{"compound": "Co2HfSi2", "space_group": "I4/mmm, tetragonal", "system": "Sb on the Si site, 1 in 10", "method": "HSE06", "energy of substitution [eV]": 2.40}
{"compound": "HfCo4In", "space_group": "F-43m, cubic", "method": "r²SCAN", "density of states at the Fermi level with spin-orbit coupling [per eV per atom]": 1.34}
{"compound": "strontium tellurate", "space_group": "C2/c, monoclinic", "method": "r²SCAN", "5s orbital population per Te atom (occupied states)": 0.7, "occupied Te 5s band centre relative to the VBM [eV]": -9.40, "5p orbital population per Te atom (occupied states)": 1.3, "occupied Te 5p band centre relative to the VBM [eV]": -5.20, "2p orbital population per O atom (occupied states)": 5.1, "occupied O 2p band centre relative to the VBM [eV]": -2.27}
{"compound": "TiPt5P", "space_group": "P4/mmm, tetragonal", "method": "PBEsol+DMFT", "calculated bandgap energy [eV]": 0.00}